1. orthorhombic CuP2 in Pca21: HSE06 magnetic moment 0.00 μB per formula unit